Simulation summary

B2 VMn / PET-OMAD-S (machine-learned potential) / conventional cell volume (2 atoms): 22.81 Å³
Ce2Te4O11Cl2 (space group #2) / r2SCAN meta-GGA / unit cell volume (38 atoms): 724.3 Å³
Pb3CdSe4 (space group #139) / TM / unit cell volume: 437.7 Å³ / number of atoms in the cell: 16 / volume per atom: 27.36 Å³
AgAl (space group #166) / SevenNet-0 (machine-learned potential) / unit cell volume (hexagonal axes): 101.7 Å³ / number of formula units Z: 3
RaSrF2 (space group #166) / HSE06 hybrid DFT / unit cell volume (hexagonal axes, Z = 3): 366.0 Å³ / volume per atom: 30.50 Å³
Nb7V2O10 (space group #123) / r²SCAN+U / unit cell volume (19 atoms): 225.0 Å³
Nb5N6 (space group P63/mcm) / PET-OMat-S (machine-learned potential) / volume of the unit cell (22 atoms): 250.6 Å³ / volume per atom: 11.39 Å³
fluorite-type SnO2 (space group Fm-3m) / DFT-LDA / volume of the conventional unit cell (Z = 4): 128.5 Å³
Ba12Sr10CaMg (space group C2/m) / GGA-PBEsol (remark: doubtful: it relaxed to a cell whose proportions differ from the given one's by over 8%) / cell volume V: 2552 Å³ / number of atoms in the cell: 48
HgCd2SSe2 (space group #8) / r²SCAN+D3(BJ) / unit cell volume (12 atoms): 329.2 Å³
Cd3Be3Se2Te4 (space group #8) / r2SCAN meta-GGA / unit-cell volume (24 atoms): 636.1 Å³ / volume per atom: 26.51 Å³
fcc In / rev-vdW-DF2 / volume of the conventional unit cell (4 atoms): 109.4 Å³ / volume per atom: 27.36 Å³